MACE-MPA-0 (machine-learned potential) gives SnAu2Al2 (space group No. 156) an elastic modulus C11 of 74.90 GPa, an elastic modulus C12 of 65.60 GPa, an elastic modulus C13 of 56.87 GPa, an elastic modulus C33 of 74.52 GPa and an elastic modulus C44 of 10.05 GPa.

HSE06+D3 gives B4C (space group No. 8) (remark: in the model cell's axes, which needn't be the real crystal's) an elastic modulus C11 of 537 GPa, an elastic modulus C12 of 107 GPa, an elastic modulus C13 of 96.9 GPa, an elastic modulus C33 of 601 GPa, an elastic modulus C44 of 218 GPa and an elastic modulus C66 of 205 GPa.

DFT (PBEsol) predicts that SnAgMg (space group No. 194) (remark: doubtful: the cell is unstable against strain in DFT) has an elastic modulus C11 of 38.05 GPa, an elastic modulus C12 of 111.3 GPa, an elastic modulus C13 of 54.33 GPa, an elastic modulus C33 of 71.27 GPa and an elastic modulus C44 of 2.36 GPa.

PET-OMat-S (machine-learned potential) predicts that TiRuO3 (space group R3c) has an elastic modulus C11 of 170.7 GPa, an elastic modulus C12 of 260.1 GPa, an elastic modulus C13 of 218.8 GPa, an elastic modulus C33 of 309.8 GPa and an elastic modulus C44 of 112.9 GPa.

SevenNet-l3i5 (machine-learned potential) predicts that CuAgBr6 (space group No. 149) (remark: doubtful: it relaxed to a cell whose proportions differ from the given one's by over 8%) has an elastic modulus C11 of 24.79 GPa, an elastic modulus C12 of 19.95 GPa, an elastic modulus C13 of 15.98 GPa, an elastic modulus C33 of 22.56 GPa and an elastic modulus C44 of -5.72 GPa.

DFT (PBEsol) gives CdCuLaAs2 (space group No. 156) an elastic modulus C11 of 140.7 GPa, an elastic modulus C12 of 42.18 GPa, an elastic modulus C13 of 36.89 GPa, an elastic modulus C33 of 73.86 GPa and an elastic modulus C44 of -1.39 GPa.

vdW-DF2 predicts that LiN3 (space group C2/m) (remark: from a calculation that gave no moduli) has an elastic modulus C11 of 65.2 GPa, an elastic modulus C12 of 22.3 GPa, an elastic modulus C13 of 13.1 GPa, an elastic modulus C33 of 145 GPa, an elastic modulus C44 of 0.1 GPa and an elastic modulus C66 of 15.5 GPa.

In the lab, Cs (Im-3m) shows a C11 of 2.47 GPa (bcc, single crystal, 78 K), a C12 of 2.16 GPa (bcc, C' extrapolated to 4.2 K from 63-78 K data) and a C44 of 1.48 GPa (bcc, single crystal, 78 K). DFT (PBEsol) predicts that Cs-I (remark: from a calculation that gave no moduli) has an elastic modulus C11 of 2.3 GPa, an elastic modulus C12 of 2.0 GPa, an elastic modulus C13 of 2.0 GPa, an elastic modulus C33 of 2.3 GPa, an elastic modulus C44 of 1.5 GPa and an elastic modulus C66 of 1.5 GPa.

RPBE predicts that CsSCN (space group No. 62) (remark: it relaxed far from the starting structure; from a calculation that gave no moduli) has an elastic modulus C11 of 9.8 GPa, an elastic modulus C12 of 1.1 GPa, an elastic modulus C13 of 5.1 GPa, an elastic modulus C33 of 8.4 GPa, an elastic modulus C44 of 1.2 GPa and an elastic modulus C66 of -1.9 GPa.

DFT (PBEsol) gives OsSrF6 (space group No. 166) (using the BaOsF6 cell parameters) an elastic modulus C11 of -3.38 GPa, an elastic modulus C12 of 57.13 GPa, an elastic modulus C13 of 28.98 GPa, an elastic modulus C33 of 76.70 GPa, an elastic modulus C44 of -96.83 GPa and a maximum local spin moment of 1.154 μB.